GeNb3C3Sn in Amm2 / r²SCAN / average DOS within approximately ±0.2 eV of the Fermi level 0.360 states/eV per atom / VRH shear modulus G 37.91 GPa / isotropic Young's modulus in the Voigt–Reuss–Hill (VRH) scheme 103.7 GPa / ν$_{VRH}$ 0.368 / v$_L$ (polycrystal) 5.413 km/s / aggregate shear-wave velocity V$_S$ 2.470 km/s
RhNi2Cu2Al5 in P4mm / LDA / average DOS within approximately ±0.2 eV of the Fermi level 0.347 states/eV per atom
ZrRh$_2$Li in P4/mmm / vdW-DF-cx / average DOS within approximately ±0.2 eV of the Fermi level 0.442 states/eV per atom / average Fermi velocity 5.107 10⁵ m/s
Pd$_7$Ag$_2$ in P$\bar{3}$1m, (11$\bar{2}$0) slab, d$_{slab}$ = 9.6 Å / HSE (remark: doubtful) / average DOS within approximately ±0.2 eV of the Fermi level 0.705 states/eV per atom
Nb1 Pt2 V1 in No. 123 / GGA-PBEsol / average DOS within approximately ±0.2 eV of the Fermi level 0.645 states/eV per atom / average Fermi velocity 4.907 10⁵ m/s / VRH shear modulus G 141.4 GPa / isotropic Young's modulus in the Voigt–Reuss–Hill (VRH) scheme 359.6 GPa / elastic stiffness constant C$_{11}$ 372.6 GPa / elastic stiffness constant C$_{12}$ 231.1 GPa
Mn2CoZn in P4mm, -1.5% biaxial strain in the (100) plane / r²SCAN / average DOS within approximately ±0.2 eV of the Fermi level 0.781 states/eV per atom / average Fermi velocity 2.586 10⁵ m/s / spin polarisation in the vicinity of the Fermi level -51.68 % / highest spin moment of any atom 3.916 Bohr magnetons / E(ε) − E(0) 2.482 meV/atom / avg. in-plane stress (+ = tension) -1.747 GPa
CrCuTe$_4$ in P2/m, same cell size and shape as CrAuTe$_4$ / GGA-PBEsol / average DOS within approximately ±0.2 eV of the Fermi level 0.389 states/eV per atom / spin polarisation in the vicinity of the Fermi level -31.00 % / highest spin moment of any atom 2.797 Bohr magnetons
Pt$_3$IrGe$_4$ in C2/m / HSE12s / average DOS within approximately ±0.2 eV of the Fermi level 0.259 states/eV per atom
AuAl in I4/mcm, (101) slab, d$_{slab}$ = 10.5 Å / PBEsol+D3(BJ) / average DOS within approximately ±0.2 eV of the Fermi level 0.339 states/eV per atom
TiAgSn in F-43m, on the lattice of ScAgSn / HSE / average DOS within approximately ±0.2 eV of the Fermi level 1.028 states/eV per atom / spin polarisation in the vicinity of the Fermi level 92.49 % / highest spin moment of any atom 1.085 Bohr magnetons
Cu$_2$Ga$_3$ in P$\bar{3}$m1, ε_[0001] = +2.25%, uniaxial / r2SCAN+D3(BJ) / average DOS within approximately ±0.2 eV of the Fermi level 0.337 states/eV per atom
TiPtZn in P4/nmm / N12 / average DOS within approximately ±0.2 eV of the Fermi level 0.761 states/eV per atom